Simulation summary

With DFT-r2SCAN, we obtain for tetragonal Ga1 In1 Mo1 O6 [No. 102] an average Bader volume of In of 11.4 Å^3, an average Bader volume of Ga of 7.0 Å^3, an average Bader volume of Mo of 8.4 Å^3 and an average Bader volume of O of 12.4 Å^3.
Calculations on hexagonal Cu1 La3 Se7 Si1 [No. 173] with DFT-r2SCAN yield a temperature coefficient of the band gap at 300 K of -0.39 meV/K, a zero-point renormalisation (ZPR) of E_g of -89 meV, a ΔE_g at 300 K relative to the static-lattice gap of -170 meV, a change in band gap from 0 to 300 K of -81 meV and an average electronic contribution to the dielectric constant of 7.60.
With r2SCAN+rVV10, we obtain for MnTiTe2 [Pnma] a mean atomic volume of 23.7 Å^3/atom.
Calculations on rhombohedral Ag1 O3 Ta1 [No. 167] with DFT-PBEsol yield a maximum phonon frequency at Γ (simulation cell) of 901.0 cm^-1.
Calculations on LuSc3In4 [I4/mmm] with DFT-HSE06 yield a bulk modulus K of 70 GPa.
Calculations on Gd3GaS6 [Cmc21] with HSE06, on the structure from r2SCAN, of the electrons alone, at long wavelengths yield a birefringence of 0.058 and a real part of the refractive index of 2.395.
With r2SCAN+rVV10 shifted to the HSE06 gap, we obtain for rhombohedral Cs1 K1 O1 [No. 160] a static refractive index n(0) of 1.88, a high-frequency dielectric constant ε_∞ of 3.52, an index of refraction at 589 nm of 1.97, an optical birefringence (λ → ∞) of 0.014, a 589 nm birefringence of 0.023 and a photon energy hν at the 1 per micron onset of direct absorption of 3.15 eV.
Calculations on FeSc2SnO6 [P1] (at 600 K) with r2SCAN+U yield an a-axis lattice thermal conductivity of 4.4 W/m·K, a κ_ph ∥ b of 4.3 W/m·K and a lattice thermal conductivity κ_l in the c direction of 4.1 W/m·K.
With DFT-r2SCAN, we obtain for antiperovskite Nd3InN [No. 221] a λ_ep of 0.27, a relative contribution of the three lowest phonon branches to λ of 20 %, a SC transition temperature with 4f magnetism ignored of 0.00 K, a superconducting critical temperature T_c in anisotropic theory with 4f magnetism ignored of 0.00 K, a γ (with electron-phonon mass enhancement) of 5.4 mJ/(K² mol of formula units) and a density of states at the Fermi level for both spins of 0.36 per eV per atom.
Calculations on cubic Fe1 Mn1 Ti1 V1 [No. 216] with DFT-r2SCAN yield a minimum titanium–iron bond distance d_min of 2.59 angstrom, a minimum titanium–manganese bond distance d_min of 2.59 angstrom and a minimum vanadium–manganese bond distance d_min of 2.59 angstrom.
Calculations on K2AgPbCl5 [Cmc21] with r2SCAN+rVV10 yield an energy above the convex hull of 20 meV/atom, an atomization energy per atom of 3.28 eV atom⁻¹, a density of 3.84 g/cm3 and a DFT+SOC formation energy of -1.611 eV atom⁻¹.
With r2SCAN+rVV10, we obtain for triclinic C7H9ClN4O [No. 2] a V_zz at the O nucleus of -12.5 ×10²¹ V/m², an asymmetry parameter of the electric field gradient at O of 0.76, an O quadrupolar coupling constant C_Q (absolute value) of 7.75 MHz, a maximum oxygen nuclear quadrupole resonance (NQR) frequency of 2.13 MHz, a V_zz at the Cl nucleus of 3.09 ×10²¹ V/m² and an asymmetry parameter of the electric field gradient at Cl of 0.52.